First-principles data

When Y₆BiSe₃ in P2₁/m is calculated with r2SCAN, the net magnetic moment per formula unit is 0.00 μB.
When sodium hexafluorochromate(III) in Fm3̄m is calculated with r2SCAN+U, the net magnetic moment per formula unit is 3.0 μB.
When Mn₂Co in Cmcm is calculated with r2SCAN, the net magnetic moment per formula unit is 0.00 μB.
When BaSrMo2O6 in Fm-3m is calculated with r2SCAN, the net magnetic moment per formula unit is 0.00 μB.
When CaPdBi in Pnma is calculated with r2SCAN+rVV10, the net magnetic moment per formula unit is 0.00 μB.
We ran r2SCAN+rVV10 on AgMg2AlTe4 in I-42m and found that its net magnetic moment per formula unit is 0.00 μB.
When ScMnSe₃ in Pnma is calculated with PBEsol (remark: another spin order may be lower), the net magnetic moment per formula unit is 4.00 μB.
We ran HSE06 on LiCaSb in F-43m and found that its net magnetic moment per formula unit is 0.00 μB.
When Li₈Ga in I4/mmm is calculated with r2SCAN, the net magnetic moment per formula unit is 0.00 μB.
We ran HSE06 on Sr₃La(CN₂)₂F₅ in Cm and found that its net magnetic moment per formula unit is 0.00 μB.
When MgCoIrAl in F4̄3m is calculated with r2SCAN, the net magnetic moment per formula unit is 0.00 μB.
We ran r2SCAN on LaNi₄Cd in Cmmm and found that its net magnetic moment per formula unit is 0.00 μB.